First-principles data

[DFT (r2SCAN)] AgSeO4 (Pnma): CBM effective mass = 3.90 m_e
[DFT (r2SCAN)] tetragonal Be4KAs3 (P4/mmm, no. 123): CBM effective mass = 0.40 m_e
[r²SCAN with HSE06 band edges] tetragonal Zn4CdSe5 (I-4m2, no. 119), selenium-on-zinc antisite defect, 4e (0, 0, 0.2) (remark: further charges may be stable): ZPL of the conduction-band-to-defect transition (initial charge state +1) = 1.50 eV, relaxation energy E_rel (electron capture, initial charge +1) = 0.50 eV, mean energy of the phonons coupled to electron capture by a center of charge +1 = 21 meV, S (Huang–Rhys, lower bound) for e⁻ capture at q = +1 = 23.2, classical activation energy for non-radiative electron capture by a centre of charge +1 = 0.51 eV, peak emission energy E_em for electron capture at charge +1 (if radiative) = 1.00 eV
[G₀W₀@HSE06] BiO(IO3) (Pca21), on the r2SCAN+rVV10 structure: theoretical min. direct gap = 4.46 eV
[r²SCAN+rVV10] triclinic C12H12Cu3N8 (P-1, no. 2): hole effective mass at 2° from the b axis = 0.86 m_e, valence-band hole effective mass at an angle of 9° to the reciprocal axis c* = 5.9 m_e, valence-band hole effective mass at an angle of 8° to the reciprocal axis a* = 20 m_e
[DFT (r2SCAN)] orthorhombic PbPd2La (Pmma, no. 51): net magnetic moment μ = 0.00 Bohr magnetons per atom
[DFT (r2SCAN)] tetragonal BiSnIn5 (P4/mmm, no. 123) (remark: metallic, and in good metals electrons carry most of the heat): K/G = 7.07, P-wave velocity V_P = 2.59 km/s, shear-wave speed c_s = 0.89 km/s, average sound velocity = 1.02 km/s, θ_D = 99 K, amorphous limit of the lattice thermal conductivity = 0.26 W m-1 K-1
[r²SCAN+U] cubic Sc2Ni2O7 (Fd-3m, no. 227): gravimetric heat capacity (T = 300 K) = 0.617 J g⁻¹ K⁻¹
[r²SCAN+U] monoclinic PuCaBa2O6 (C2/m, no. 12): magnitude of the Ca quadrupole coupling constant = 0.609 MHz, highest zero-field quadrupole resonance frequency of the Ca nuclei = 0.128 MHz
[DFT (r2SCAN)] orthorhombic Nb2CaO6 (Pbcn, no. 60): non-SOC r2SCAN band gap = 4.22 eV
[hybrid DFT (HSE06)] monoclinic CaH4S2Br2 (C2/m, no. 12): average volume per atom = 23.5 Å^3/atom
[r²SCAN+U] triclinic VTaCa2O6 (P-1, no. 2): K/G = 1.91, P-wave velocity V_P = 7.26 km/s, shear-wave speed c_s = 4.03 km/s, average sound velocity = 4.49 km/s, θ_D = 588 K, amorphous limit of the lattice thermal conductivity = 1.7 W m-1 K-1
[TASK] RbKLiRhH6 (P3m1): CBM effective mass = 1.10 m_e
[r²SCAN+rVV10] orthorhombic TiPTe (Immm, no. 71): average volume per atom = 18.7 Å^3/atom
[DFT (r2SCAN)] orthorhombic Sn3Ga8In3 (Immm, no. 71): resistivity–mean free path product along the worst axis = 14.8 ×10⁻¹⁶ Ω m²
[DFT (r2SCAN)] Sr13Al6Si8O (C2/m), (100) surface, ending in 2 Sr over Sr: surface energy σ = 0.45 J/m^2
[DFT (r2SCAN)] orthorhombic LiK3P2O7 (C222_1, no. 20): elastic tensor component C44 = 22.8 GPa, elastic tensor component C55 = 24.6 GPa, elastic tensor component C66 = 27.2 GPa
[DFT (r2SCAN)] monoclinic Al6Ni6Ta5Hf (Cm, no. 8): shear modulus of elasticity = 122 GPa, tensile modulus = 303 GPa
[r²SCAN+rVV10] tetragonal ZnAu2Pt (P4mm, no. 99), in the NiAu2Zn lattice: average DOS within approximately ±0.2 eV of the Fermi level = 0.245 states/eV per atom, ⟨v_F⟩ = 10.55 10⁵ m/s
[hybrid DFT (HSE06)] tetragonal Au3Cu3Ag (I4mm, no. 107): average DOS within approximately ±0.2 eV of the Fermi level = 0.222 states/eV per atom
[r²SCAN+rVV10] cubic CuTlF3 (Pm-3m, no. 221): E_form = -1.90 eV atom⁻¹
[DFT (r2SCAN)] tetragonal TiCu2Ag2S4 (I-42m, no. 121): ordinary index of refraction n_o (E ⊥ c) = 2.732, n_c = 2.659
[DFT (r2SCAN)] hexagonal PtBaO3 (P6_3cm, no. 185): basal-plane hole effective mass = 10 m_e, hole eff. mass (c direction) = 1.3 m_e
[r²SCAN+rVV10] Tl2HgCl4 (Pbam): energy separation between the two highest valence bands = 0.16 eV
[hybrid DFT (HSE06)] hexagonal BN, boron vacancy: trap level E_t − E_v (1+/0) = 1.55 eV, trap depth E_c − E_t (1+/0) = 3.96 eV, trap level E_t − E_v (0/1−) = 1.59 eV, trap depth E_c − E_t (0/1−) = 3.93 eV, trap level E_t − E_v (1−/2−) = 4.08 eV, trap depth E_c − E_t (1−/2−) = 1.44 eV
[optPBE-vdW] triclinic AlPdAg5 (P1, no. 1), at 16 gigapascals: average DOS within approximately ±0.2 eV of the Fermi level = 0.287 states/eV per atom
[PBE0] orthorhombic ZnSiN2: theoretical min. direct gap = 5.90 eV
[r²SCAN+rVV10 with HSE06 band edges] R-3m Bi(01-12) on Pnnm RuSb2(110) (remark: this method failed a lab check: a barrier's change between two metals on one substrate): electron barrier height = -0.0762 eV, hole barrier height = 0.598 eV
[r²SCAN+rVV10] monoclinic C2HCsN8 (Pc, no. 7): average Cs Bader charge = 0.90 e, average C Bader charge = 1.07 e, average N Bader charge = -0.45 e, average H Bader charge = 0.58 e
[r²SCAN+SOC] ABW-type AlRbSiO4, electrons in the conduction band: thermoelectric power (TEP) at 900 K with doping of 1e+18 per cubic centimetre = -538 μV K⁻¹, thermoelectric power (TEP) at 900 K with doping of 1e+19 per cubic centimetre = -342 μV K⁻¹, thermoelectric power (TEP) at 900 K with doping of 1e+20 per cubic centimetre = -159 μV K⁻¹
[DFT (r2SCAN)] ScMg3Ir8 (P3m1): density of electronic states at ε_F = 0.57 per eV per atom
[DFT (r2SCAN)] tetragonal AlCaGeF (P4/nmm, no. 129), evaluated at temperature T = 600 K: median mean free path of heat-carrying phonons = 4.6 nm, median v_g of heat-carrying phonons = 2.6 km/s, median heat-carrier lifetime = 1.9 ps